First-principles data

Ni₂Pd (No. 139) by r²SCAN + spin-orbit coupling → orbital moments (spins along c, Ni) 0.055 μB, orbital moments (spins along a, Ni) 0.060 μB, orbital moments (spins along a, Pd) 0.021 μB
AgZnGaS₃ (No. 8) by PBE0 → calculated widest gap near the Fermi level 2.586 eV, calculated gap between filled and empty levels 2.586 eV
Ga₄BP₄Sb, (11-20)-oriented film, slab thickness of about 8 Å, indexed in the ordered cell, P atoms nearest the surface replaced with As by MS-PBEl → ionization potential 4.7 eV
YInSe₂ (No. 160) by SevenNet-l3i5 (machine-learned potential) (remark: without LO-TO splitting) → top optical phonon 158 cm⁻¹
Bi4Ru2O11 (P-1) by DFT-r2SCAN → elastic constant (C45) -2.1 GPa, elastic constant (C46) -12.5 GPa, elastic constant (C56) 0.4 GPa
Ca₂TaN₃ (No. 36) by DFT-r2SCAN → energy above hull 49 meV/atom, cohesive energy 5.85 eV/atom, density 5.89 g/cm³, formation energy with spin-orbit coupling -1.430 eV/atom
AcHICl (No. 160) by r²SCAN shifted to the HSE06 gap + spin-orbit coupling → onset of direct absorption at 1 per μm 4.67 eV, calculated onset above band gap 0.08 eV, onset of direct absorption at 10 per μm 4.97 eV, direct absorption at 589 nm 0.00 per μm, efficiency of an ideal solar cell 0.5 μm thick by direct absorption 0.0 %
CuS₃O₉ (No. 9) by r²SCAN and HSE06 → largest longitudinal e 0.18 C/m², size of hydrostatic d 0.3 pC/N, largest thickness coupling k2 1.1 %, largest clamped film e31f 0.29 C/m², largest harvesting figure 1.3 GPa